Computed values

Within r²SCAN+rVV10, LaBaAsO (space group Pmc2<sub>1</sub>) is found to have a unit cell volume (8 atoms) of 236.3 Å³. Sn<sub>3</sub>Zn<sub>2</sub>O<sub>8</sub> (space group C2/m) was studied in DFT (PBEsol), where its unit cell volume equals 321.9 Å³, its number of atoms in the cell equals 26 and its volume per atom equals 12.38 Å³. Within PET-OMat-S+D3(BJ) (machine-learned potential), CuAlSe<sub>2</sub> (copper aluminum diselenide) (space group P4<sub>2</sub>/m) is found to have a unit cell volume (8 atoms) of 188.7 Å³ and a volume per atom of 23.59 Å³. Within r²SCAN+rVV10+SOC, IrTaV<sub>2</sub> (space group P4<sub>2</sub>/mmc) is found to have a unit cell volume (8 atoms) of 117.3 Å³.